Formula	Space group	System	Functional	Remark	Surface energy per unit area [J/m²]
NbVF₆(101) slab	P1̄	terminated by a half-occupied layer of F over F	r2SCAN+U	-	0.43
Mn5CoGe2	Amm2	(122) surface	DFT (r2SCAN)	-	1.38
Al₂Te₂Se(110) slab	Imm2	terminated by Te over Al	r2SCAN+rVV10	-	0.50
RhBi4	P4/nbm	(110) surface, 6.6 Å film	r2SCAN+SOC	doubtful: it includes the strain energy of another functional's geometry	0.39
AgBi7O8Cl8	P4mm	(112) surface	r2SCAN+rVV10	-	0.60
CoNi3	Imm2	(100) surface, 4.9 Å film	PET-OMat-S (machine-learned potential)	-	2.46
MnRh₅In₄(110) slab	P4/mmm	4.5 Å film	optB88-vdW	doubtful: it includes the strain energy of another functional's geometry	1.37
Y₆PtS₅(010) slab	C2/m	terminated by Y₂S₂ over Y₂PtS	DFT (r2SCAN)	-	1.14
La₅N₄F(010) slab	Immm	-	DFT (r2SCAN)	-	0.74
NbRuB	Pmma	(100) surface	DFT (r2SCAN)	-	2.99
NaSr₂Pd(101̄) slab	C2/m	-	DFT (r2SCAN)	-	0.35
LiCuSnTe₂(101) slab	Pnma	-	r2SCAN+rVV10	-	0.31
HfTa2Co2CuInSn2	Amm2	(120) surface	DFT (r2SCAN)	-	1.20
CuMgCdInSe4	I-4	(110) surface	r2SCAN+rVV10	-	0.68
CsK4BaMg8Ga8(NO)F48·2H2O	P1	(1-10) surface	DFT (r2SCAN)	perhaps lowered by a distortion	0.63
BaPdP(100) slab	I4₁md	4.4 Å film	MACE-MPA-0 (machine-learned potential)	-	0.68
ScNi₂Al₂(100) slab	P4/nmm	5.7 Å film	r2SCAN+rVV10	-	1.96
SiPF₇(110) slab	P1	-	r2SCAN+rVV10	-	0.10
Cu3SbSe4	I-42m	(001) surface, ending in half a plane of Cu over 2 Se	DFT (r2SCAN)	-	0.37
Hf₃NbC₄(0001) slab	R3̄m	terminated by a half-occupied layer of Nb over C	DFT (r2SCAN)	-	3.97
SrLaPSe	P4/mmm	(110) surface	DFT (r2SCAN)	-	0.52
LiCaBi(100) slab	Pnma	-	r2SCAN+rVV10	-	0.82
Sc₂N(112̄0) slab	P6₃mc	9.6 Å film	DFT (r2SCAN)	doubtful: the cells may differ in a second way, such as a distortion that only some of them made, so their differences needn't come from the stated change	1.75
Hf2TaIr	P4/mmm	(110) surface, 6.9 Å film	hybrid DFT (HSE06)	doubtful: it includes the strain energy of another functional's geometry	2.14
Sc₃P(100) slab	Pnma	terminated by Sc over P	DFT (r2SCAN)	-	1.62
Pt5SnP	P4/mmm	(101) surface, ending in half a plane of Pt over Pt and Pt	DFT (r2SCAN)	-	1.23
Ru₃IrSb₉Te₃(112̄0) slab	R3	-	DFT (r2SCAN)	-	0.93
disilicon dinitride oxide(110) slab	Cmc2₁	-	DFT (r2SCAN)	-	2.03
W₂BeB(001) slab	Amm2	-	DFT (r2SCAN)	-	3.08
BaSe3	P-421m	(001) surface, ending in 2 Se over Se	r2SCAN+rVV10	-	0.60
Mg3Hf2	R-3m	(11-20) surface, 6.3 Å film	DFT (r2SCAN)	-	1.34
K₆Ti₂O₇(001) slab	P2₁/c	terminated by O over K and TiO	DFT (r2SCAN)	-	0.52